Simulation summary

Crystal, Symmetry, Theory, Effective DOS Nv (T = 300 K) [cm^-3], ΔE to next VB (same spin) [eV], Energy spacing ΔE between the α- and β-spin valence-band tops [eV]
tetragonal NaEuCr2O8, I-4, r2SCAN meta-GGA, 5.1e+20, 0.00, 0.09
rhombohedral Ni(SO4)2, R3, r2SCAN+U, 8.9e+20, 0.00, 0.07